VASP (PBEsol with hybrid band edges) run on CuI with 10^18.5 lithium dopant atoms per cubic centimetre, synthesized at 250 °C with the anion share set to 0.7 finished: log10 of the holes per cm³ = 18.75, acceptor level = 0.150 eV, log10 of the compensating charge per cm³ = 17.16, supersaturation = -0.288 eV
VASP (PBEsol) run on gallium-doped Ge–5% Si alloy grown at 700 °C with a dopant concentration of 10^19.9 cm⁻³ finished: log10 of the holes per cm³ = 19.90